r2SCAN run on orthorhombic In₂RhCa (Cmcm, no. 63) finished: reflectance (450 nm) = 45 %, reflectance (550 nm) = 48 %, reflectance (633 nm) = 56 %, reflectance (650 nm) = 57 %
HSE06 with spin–orbit coupling run on Pb2As3O6Br (P21/m), electrons finished: highest power factor over relaxation time (300 K) = 6.7 ×10¹⁰ W/(m K² s), highest power factor over relaxation time (600 K) = 13 ×10¹⁰ W/(m K² s), highest power factor over relaxation time (900 K) = 15 ×10¹⁰ W/(m K² s)
r2SCAN with spin–orbit coupling run on cubic In₈As₇P (F4̄3m, no. 216) (remark: The undoped crystal's own electrons and holes change the coefficient by 10 μV/K or more up to 10¹⁸ per cm³ at 300 K, up to 10¹⁹ at 600 K and up to 10¹⁹ at 900 K, and the second set's often at heavier doping and lower temperature too. Those values, of which some even have their sign reversed, hang on the gap, and on giving electrons and holes the same relaxation time. r2SCAN usually makes a gap too narrow. HSE06 gives these bands a gap of 0.47 eV) finished: undoped carriers of each sign (300 K) = 4.2e+16 per cm³, undoped carriers of each sign (600 K) = 6.1e+17 per cm³, undoped carriers of each sign (900 K) = 2.2e+18 per cm³
r2SCAN run on orthorhombic RuSc₂Y (Immm, no. 71) finished: field gradient Vzz (Y) = -7.46 ×10²¹ V/m², field gradient's asymmetry (Y) = 0.35, field gradient Vzz (Sc) = 3.29 ×10²¹ V/m², field gradient's asymmetry (Sc) = 0.10, quadrupole coupling size (Sc) = 17.5 MHz, highest NQR line (Sc) = 3.74 MHz
HSE06 run on tetragonal MnAg₂GeS₄ (I4̄, no. 82) finished: largest atomic moment = 4.32 μB, magnetisation = 0.00 T, lead of parallel spins over the best other order = -3 meV per magnetic atom
r2SCAN+rVV10 run on In3SbSe6 (P-1) finished: formation energy = -0.55 eV per atom
rVV10 run on gamma-InSe (R3m), -3% uniaxial strain along [1-100] finished: lowest optical phonon at the zone centre (negative if imaginary) = 36.69 cm⁻¹
r2SCAN run on tetragonal TbS₂ (P4/nmm, no. 129) finished: states at the Fermi level = 0.13 per eV per atom
AM05 run on orthorhombic Pb₂InPd₂RuMg₃ (Amm2, no. 38) (remark: doubtful: it includes the strain energy of another functional's geometry) finished: formation energy = -0.23 eV per atom
r2SCAN run on InAlO2 (R-3m) finished: percent change of axes for 1 percent of volume (a) = 0.36, percent change of axes for 1 percent of volume (c) = 0.29
r2SCAN+U run on monoclinic CrK₂CsF₆ (P2₁/c, no. 14) finished: electrons per atom (filled shells, Cs 5p) = 5.9, band centre from the valence band top (filled shells, Cs 5p) = -7.05 eV, electrons per atom (filled shells, K 3p) = 6.0, band centre from the valence band top (filled shells, K 3p) = -11.84 eV, electrons per atom (filled shells, Cr 3d) = 3.9, band centre from the valence band top (filled shells, Cr 3d) = -1.91 eV
r2SCAN+rVV10 run on RbGdSiSe4 (P21) finished: field gradient Vzz (Rb) = 2.54 ×10²¹ V/m², field gradient's asymmetry (Rb) = 0.39, quadrupole coupling size (Rb) = 8.21 MHz, highest NQR line (Rb) = 4.21 MHz, field gradient Vzz (Gd) = -7.13 ×10²¹ V/m², field gradient's asymmetry (Gd) = 0.72